trigonal BiCoPtO6 (P-31c, #163) by r2SCAN+U => energy above hull (E_hull) 70 meV/atom, density of states at the Fermi energy 0.31 per eV per atom, bare linear specific-heat coefficient γ_b 6.66 mJ/(mol K²), calculated density 9.14 g/cm³, ΔE_f with SOC -0.915 eV atom⁻¹
tetragonal ScMgAl2 (P4/mmm, #123) by r2SCAN+rVV10, harmonic => r2SCAN ratio of the top to the bottom of the first phonon gap (1 if gapless) 1, zero-point energy (r2SCAN) 43.0 meV/atom, harmonic vibrational entropy at 298 K from r2SCAN 98.0 J/(mol K)
TaCoAs (P-62m) by r2SCAN => energy above hull (E_hull) 146 meV/atom, crystal binding energy relative to isolated atoms 5.48 eV atom⁻¹, density of states at the Fermi energy 0.70 per eV per atom, bare linear specific-heat coefficient γ_b 4.95 mJ/(mol K²), calculated density 12.58 g/cm³, ΔE_f with SOC -0.291 eV atom⁻¹
orthorhombic Nb12NiIn3 (Pmmm, #47) by r2SCAN => energy above hull (E_hull) 55 meV/atom, crystal binding energy relative to isolated atoms 5.61 eV atom⁻¹, density of states at the Fermi energy 1.10 per eV per atom, bare linear specific-heat coefficient γ_b 41.4 mJ/(mol K²), calculated density 8.70 g/cm³
CoGaS (Pmn21) by PBEsol+DMFT => electronic heat capacity coefficient 4.353 mJ/(mol K²)
monoclinic Ca2GaBr (P2_1/m, #11) by r2SCAN+rVV10 => energy above hull (E_hull) 0.0 meV/atom, crystal binding energy relative to isolated atoms 3.40 eV atom⁻¹, density of states at the Fermi energy 0.13 per eV per atom, bare linear specific-heat coefficient γ_b 1.20 mJ/(mol K²), calculated density 3.55 g/cm³
monoclinic SiGe3O8 (C2, #5) by PBEsol => average linear thermal expansion coefficient at room temperature 14.99 10⁻⁶/K, thermodynamic Grüneisen parameter γ_th at room temperature 0.410, heat capacity C_p at room temperature 206.6 J/(mol K), S_298.15 227.5 J/(mol K)
tetragonal LaAg3Zn (I4mm, #107) by r2SCAN => energy above hull (E_hull) 59 meV/atom, crystal binding energy relative to isolated atoms 3.02 eV atom⁻¹, density of states at the Fermi energy 0.54 per eV per atom, bare linear specific-heat coefficient γ_b 6.40 mJ/(mol K²), calculated density 8.13 g/cm³
orthorhombic Mg3CdAs8 (C222, #21) by PBEsol => average linear thermal expansion coefficient at room temperature 6.220 10⁻⁶/K, thermodynamic Grüneisen parameter γ_th at room temperature 0.470, heat capacity C_p at room temperature 281.5 J/(mol K), S_298.15 425.0 J/(mol K)
tetragonal Co2RhAl (P4/mmm, #123) by PBEsol+DMFT => electronic heat capacity coefficient 37.632 mJ/(mol K²)
monoclinic Mg2NiN2 (C2/m, #12), (001)-plane biaxial strain: +3%, cell clamped out of plane by PBEsol+DMFT => electronic heat capacity coefficient 0.330 mJ/(mol K²)
hexagonal MnV3S8 (P6_3mc, #186) by r2SCAN => isochoric molar heat capacity at 50 K 44 J/(mol K), isochoric molar heat capacity at 100 K 136 J/(mol K), isochoric molar heat capacity at 200 K 234 J/(mol K), isochoric molar heat capacity at 298 K 266 J/(mol K), isochoric molar heat capacity at 600 K 290 J/(mol K), isochoric molar heat capacity at 1000 K 296 J/(mol K)
hexagonal MoCo3 (P6_3/mmc, #194), cell parameters taken from MoRh3 by PBEsol+DMFT => electronic heat capacity coefficient 30.004 mJ/(mol K²)
tetragonal Sr3RhO5 (P4/mbm, #127) by PET-OMat, harmonic, at constant volume, on a structure that the potential relaxed and DFT didn't => lattice specific heat C_v at 298 K (harmonic phonons, ML potential) 192.6 J/(mol K)
MoPt2 (Immm), -0.8% biaxial strain in the (100) plane by PBEsol+DMFT => electronic heat capacity coefficient 4.818 mJ/(mol K²)
Pb3CdRu4O14 (R-3m) by r2SCAN, quasi-harmonic to first order, at constant pressure, with the electrons' part, if any => constant-pressure heat capacity C_p at room temperature computed with the r2SCAN functional 455 J/(mol K)
monoclinic Y2Al2Sn3 (C2/m, #12) by PBEsol, quasi-harmonic to first order, at constant pressure, with the electrons' part, if any => isobaric heat capacity C_p at room temperature (PBEsol) 171.5 J/(mol K)
monoclinic Ge3Te4 (C2/m, #12) by r2SCAN+rVV10 => energy above hull (E_hull) 65 meV/atom, crystal binding energy relative to isolated atoms 3.16 eV atom⁻¹, density of states at the Fermi energy 0.35 per eV per atom, bare linear specific-heat coefficient γ_b 5.74 mJ/(mol K²), calculated density 6.26 g/cm³, ΔE_f with SOC 0.007 eV atom⁻¹
cubic DyAg2In (Fm-3m, #225) by r2SCAN => 50 K vibrational entropy 36.4 J/(mol K), 100 K vibrational entropy 86.4 J/(mol K), 200 K vibrational entropy 150.0 J/(mol K), 298 K vibrational entropy 188.4 J/(mol K), 600 K vibrational entropy 257.6 J/(mol K), 1000 K vibrational entropy 308.4 J/(mol K)
tetragonal KAgO (I4/mmm, #139) by r2SCAN => isochoric molar heat capacity at 50 K 24.9 J/(mol K), isochoric molar heat capacity at 100 K 44.4 J/(mol K), isochoric molar heat capacity at 200 K 60.3 J/(mol K), isochoric molar heat capacity at 298 K 66.9 J/(mol K), isochoric molar heat capacity at 600 K 72.6 J/(mol K), isochoric molar heat capacity at 1000 K 74.1 J/(mol K)
orthorhombic TiCr2Si6 (C222, #21) by r2SCAN => energy above hull (E_hull) 73 meV/atom, crystal binding energy relative to isolated atoms 4.69 eV atom⁻¹, density of states at the Fermi energy 0.25 per eV per atom, bare linear specific-heat coefficient γ_b 5.40 mJ/(mol K²), calculated density 4.75 g/cm³
orthorhombic Ba2BiFeS5 (Pnma, #62) by r2SCAN+rVV10 => 50 K vibrational entropy 45.9 J/(mol K), 100 K vibrational entropy 122.4 J/(mol K), 200 K vibrational entropy 241.2 J/(mol K), 298 K vibrational entropy 322.2 J/(mol K), 600 K vibrational entropy 473.4 J/(mol K), 1000 K vibrational entropy 586.8 J/(mol K)
tetragonal Ta2CrRuN2 (P4mm, #99) by PBEsol+DMFT => electronic heat capacity coefficient 23.196 mJ/(mol K²)
tetragonal BaCoPtP2 (I-4m2, #119) by PBEsol+DMFT => electronic heat capacity coefficient 19.630 mJ/(mol K²)